Simulation summary

Ag2HgGeSe3S (space group Cm, No. 8) by r2SCAN+rVV10 → hydrostatic bulk modulus 43.3 GPa
NbSb3O8 (space group Pc, No. 7) by r²SCAN → hydrostatic bulk modulus 90.3 GPa
Ba3Lu2O5Te (space group P4/mmm) by r²SCAN → hydrostatic bulk modulus 70.3 GPa